YAlSe3 (Ama2) / r2SCAN+rVV10 and r2SCAN / frequency of the most intense IR-active phonon: 395 cm-1 / integrated IR intensity (strongest peak): 380 km/mol / sum of IR intensities: 1602 km/mol / largest ωLO among the polar modes: 429 cm-1
Sr₄RhTaO₈ (No. 65) / r²SCAN / frequency of the most intense IR-active phonon: 661 cm-1 / integrated IR intensity (strongest peak): 2593 km/mol / sum of IR intensities: 12994 km/mol / largest ωLO among the polar modes: 783 cm-1
CuAlTeS (No. 24) / r²SCAN / frequency of the most intense IR-active phonon: 369 cm-1 / integrated IR intensity (strongest peak): 338 km/mol / sum of IR intensities: 1203 km/mol / largest ωLO among the polar modes: 420 cm-1
Ba₄Ti₃O₁₀ (No. 42) / r²SCAN / frequency of the most intense IR-active phonon: 226 cm-1 / integrated IR intensity (strongest peak): 4207 km/mol / sum of IR intensities: 24932 km/mol / largest ωLO among the polar modes: 675 cm-1
Sr₂La₂MgTi₃O₁₂ (No. 1) / r²SCAN / frequency of the most intense IR-active phonon: 103 cm-1 / integrated IR intensity (strongest peak): 2871 km/mol / sum of IR intensities: 29213 km/mol / largest ωLO among the polar modes: 784 cm-1
PdRhF₆ (No. 14) / r2SCAN and HSE06 / frequency of the most intense IR-active phonon: 519 cm-1 / integrated IR intensity (strongest peak): 716 km/mol / sum of IR intensities: 1953 km/mol / largest ωLO among the polar modes: 600 cm-1
MgNb3O8 (Cm) / PBEsol+U / frequency of the most intense IR-active phonon: 406 cm-1 / integrated IR intensity (strongest peak): 2000 km/mol / sum of IR intensities: 17249 km/mol / largest ωLO among the polar modes: 971 cm-1
CsYCdSe₃ (No. 63) / r2SCAN+rVV10 and r2SCAN / frequency of the most intense IR-active phonon: 142 cm-1 / integrated IR intensity (strongest peak): 435 km/mol / sum of IR intensities: 1115 km/mol / largest ωLO among the polar modes: 226 cm-1
Ca₃Cu₃(PO₄)₄ (No. 14) / r2SCAN and HSE06 / frequency of the most intense IR-active phonon: 987 cm-1 / integrated IR intensity (strongest peak): 2453 km/mol / sum of IR intensities: 17579 km/mol / largest ωLO among the polar modes: 1186 cm-1
Cu5O2(PO4)2 (P-1) / r2SCAN and HSE06 / frequency of the most intense IR-active phonon: 1124 cm-1 / integrated IR intensity (strongest peak): 2149 km/mol / sum of IR intensities: 10046 km/mol / largest ωLO among the polar modes: 1197 cm-1
ZnGe(PO₄)₂ (No. 12) / r²SCAN / frequency of the most intense IR-active phonon: 918 cm-1 / integrated IR intensity (strongest peak): 2425 km/mol / sum of IR intensities: 9282 km/mol / largest ωLO among the polar modes: 1248 cm-1
Se₂S (No. 5) / r2SCAN+rVV10 and r2SCAN / frequency of the most intense IR-active phonon: 189 cm-1 / integrated IR intensity (strongest peak): 37.4 km/mol / sum of IR intensities: 94.9 km/mol / largest ωLO among the polar modes: 331 cm-1
Nd₃TaO₇ (No. 20) / r²SCAN / frequency of the most intense IR-active phonon: 287 cm-1 / integrated IR intensity (strongest peak): 1577 km/mol / sum of IR intensities: 12466 km/mol / largest ωLO among the polar modes: 843 cm-1
anorthite (CaAl₂Si₂O₈) (No. 2) / r²SCAN / frequency of the most intense IR-active phonon: 897 cm-1 / integrated IR intensity (strongest peak): 1121 km/mol / sum of IR intensities: 8830 km/mol / largest ωLO among the polar modes: 1197 cm-1
Sr3(AsO4)2 (R-3m) / r²SCAN / frequency of the most intense IR-active phonon: 803 cm-1 / integrated IR intensity (strongest peak): 2251 km/mol / sum of IR intensities: 6667 km/mol / largest ωLO among the polar modes: 934 cm-1
alpha-Zn₂V₂O₇ / r²SCAN / frequency of the most intense IR-active phonon: 685 cm-1 / integrated IR intensity (strongest peak): 3597 km/mol / sum of IR intensities: 11059 km/mol / largest ωLO among the polar modes: 997 cm-1